Crystal, Symmetry, Theory, Remark, Result
Ag2IF·H2O, P21, r²SCAN + spin-orbit coupling, -, "Seebeck coefficient α (undoped, direction of maximum σ, T = 900 K) -410 uV/K; zero-doping Seebeck coefficient at 900 K in the second most conductive principal direction -743 uV/K; Seebeck coefficient α without doping (third most conductive axis, T = 900 K) -797 uV/K"
ordered ZnSnSb₀.₅P₁.₅, "C2, No. 5", r²SCAN + spin-orbit coupling, "The undoped crystal's own electrons and holes change the coefficient by 10 μV/K or more up to 10¹⁸ per cm³ at 900 K, and the second set's often at heavier doping and lower temperature too. Those values hang on the gap, and on giving electrons and holes the same relaxation time. r2SCAN usually makes a gap too narrow. HSE06 gives these bands a gap of 1.00 eV", "Seebeck coefficient α (undoped, direction of maximum σ, T = 600 K) -132 uV/K; Seebeck coefficient α (undoped, direction of maximum σ, T = 900 K) -84 uV/K; zero-doping Seebeck coefficient at 600 K in the second most conductive principal direction -312 uV/K; zero-doping Seebeck coefficient at 900 K in the second most conductive principal direction -188 uV/K; Seebeck coefficient α without doping (third most conductive axis, T = 600 K) -469 uV/K; Seebeck coefficient α without doping (third most conductive axis, T = 900 K) -272 uV/K"
Ag₂CdSnSe₃S, "Cm, No. 8", r²SCAN + spin-orbit coupling, "The undoped crystal's own electrons and holes change the coefficient by 10 μV/K or more up to 10¹⁹ per cm³ at 600 K and up to 10²⁰ at 900 K, and the second set's often at heavier doping and lower temperature too. Those values, of which some even have their sign reversed, hang on the gap, and on giving electrons and holes the same relaxation time. r2SCAN usually makes a gap too narrow. HSE06 gives these bands a gap of 0.81 eV", "Seebeck coefficient α without doping (third most conductive axis, T = 300 K) -349 uV/K; Seebeck coefficient α without doping (third most conductive axis, T = 600 K) -181 uV/K; Seebeck coefficient α without doping (third most conductive axis, T = 900 K) -134 uV/K"
P2TeSe6, R3, r²SCAN + spin-orbit coupling, "The undoped crystal's own electrons and holes change the coefficient by 10 μV/K or more up to 10¹⁸ per cm³ at 900 K, and the second set's often at heavier doping and lower temperature too. Those values hang on the gap, and on giving electrons and holes the same relaxation time. r2SCAN usually makes a gap too narrow. HSE06 gives these bands a gap of 1.58 eV", "Seebeck coefficient Sa of the undoped material at 600 K 300 uV/K; Seebeck coefficient Sa of the undoped material at 900 K 305 uV/K; thermopower S (undoped, c direction, 900 K) 106 uV/K"
Cd2ZnSe2S, Cmc21, r²SCAN + spin-orbit coupling, -, 900 K thermoelectric power (TEP) without doping -641 uV/K
Ca₂MgAs₂ (calcium magnesium arsenide), "Cmc2₁, No. 36", HSE06 + spin-orbit coupling, -, 900 K thermoelectric power (TEP) without doping -474 uV/K
CuHgInTe₃ (copper mercury indium telluride), "Cm, No. 8", HSE06 + spin-orbit coupling, -, 300 K thermoelectric power (TEP) without doping -439 uV/K; 600 K thermoelectric power (TEP) without doping -223 uV/K; 900 K thermoelectric power (TEP) without doping -152 uV/K
Ba₂SrSnO (barium strontium tin oxide), "Imma, No. 74", r²SCAN + spin-orbit coupling, "The undoped crystal's own electrons and holes change the coefficient by 10 μV/K or more up to 10¹⁹ per cm³ at 300 K, up to 10²⁰ at 600 K and up to 10²⁰ at 900 K, and the second set's often at heavier doping and lower temperature too. Those values, of which some even have their sign reversed, hang on the overlap, and on giving electrons and holes the same relaxation time. r2SCAN can close a real gap. HSE06 gives these bands no gap", 300 K thermoelectric power (TEP) without doping -19 uV/K; 600 K thermoelectric power (TEP) without doping 6 uV/K; 900 K thermoelectric power (TEP) without doping 10 uV/K
BaIn₂As₂ (barium indium arsenide), "P2/m, No. 10", HSE06 + spin-orbit coupling, -, 600 K thermoelectric power (TEP) without doping -296 uV/K; 900 K thermoelectric power (TEP) without doping -206 uV/K
Hg₂CdS₃ (mercury cadmium sulfide), "Cmc2₁, No. 36", HSE06 + spin-orbit coupling, -, "Seebeck coefficient Sa of the undoped material at 600 K -658 uV/K; Seebeck coefficient Sa of the undoped material at 900 K -426 uV/K; b-axis Seebeck coefficient αb (undoped, T = 600 K) -654 uV/K; b-axis Seebeck coefficient αb (undoped, T = 900 K) -423 uV/K; thermopower S (undoped, c direction, 600 K) -701 uV/K; thermopower S (undoped, c direction, 900 K) -449 uV/K"
BaZnPF, "P4/nmm, No. 129", HSE06 + spin-orbit coupling, -, 600 K thermoelectric power (TEP) without doping -434 uV/K; 900 K thermoelectric power (TEP) without doping -266 uV/K
SbAsSe3, P21/m, HSE06 + spin-orbit coupling, -, "Seebeck coefficient α without doping (third most conductive axis, T = 300 K) -505 uV/K; Seebeck coefficient α without doping (third most conductive axis, T = 600 K) -141 uV/K; Seebeck coefficient α without doping (third most conductive axis, T = 900 K) -109 uV/K"
Rb₃OBr, "Pm3̄m, No. 221", HSE06 + spin-orbit coupling, -, 900 K thermoelectric power (TEP) without doping -473 uV/K
Ba₃Bi₂Te₂S₄, "R3̄m, No. 166", r²SCAN + spin-orbit coupling, "The undoped crystal's own electrons and holes change the coefficient by 10 μV/K or more up to 10¹⁸ per cm³ at 300 K, up to 10¹⁹ at 600 K and up to 10²⁰ at 900 K, and the second set's often at heavier doping and lower temperature too. Those values, of which some even have their sign reversed, hang on the gap, and on giving electrons and holes the same relaxation time. r2SCAN usually makes a gap too narrow. HSE06 gives these bands a gap of 0.33 eV", 300 K thermoelectric power (TEP) without doping -194 uV/K; 600 K thermoelectric power (TEP) without doping -145 uV/K; 900 K thermoelectric power (TEP) without doping -126 uV/K
TiSb₂ (titanium diantimonide), "I4/mcm, No. 140", HSE06 + spin-orbit coupling, -, "Seebeck coefficient Sa of the undoped material at 300 K -9 uV/K; Seebeck coefficient Sa of the undoped material at 600 K -14 uV/K; Seebeck coefficient Sa of the undoped material at 900 K -14 uV/K; thermopower S (undoped, c direction, 300 K) -34 uV/K; thermopower S (undoped, c direction, 600 K) -56 uV/K; thermopower S (undoped, c direction, 900 K) -54 uV/K"
BaTe₂ (barium ditelluride), "I4/mcm, No. 140", r²SCAN + spin-orbit coupling, "The undoped crystal's own electrons and holes change the coefficient by 10 μV/K or more up to 10¹⁸ per cm³ at 600 K and up to 10¹⁹ at 900 K, and the second set's often at heavier doping and lower temperature too. Those values hang on the gap, and on giving electrons and holes the same relaxation time. r2SCAN usually makes a gap too narrow. HSE06 gives these bands a gap of 1.06 eV", "Seebeck coefficient Sa of the undoped material at 600 K -23 uV/K; Seebeck coefficient Sa of the undoped material at 900 K -20 uV/K; thermopower S (undoped, c direction, 600 K) -46 uV/K; thermopower S (undoped, c direction, 900 K) -39 uV/K"